Simulation summary

formula, space group, case, theory, result
CdSnO3 (cadmium metastannate), P2_1/m, uniaxial strain ε = -1.5% along [010], WC, volume per atom 15 Å³/atom
ZnIrCa6, Amm2, -, r2SCAN meta-GGA, density of states at the Fermi energy 0.67 per eV per atom
Ga2YLaO6, Ibca, -, r2SCAN meta-GGA, ΔEf -3.0 eV per atom
BiSr4NTe, I4mm, -, HSE06 + spin-orbit coupling, intrinsic Seebeck coefficient at 600 K -148 μV K⁻¹; intrinsic Seebeck coefficient at 900 K -114 μV K⁻¹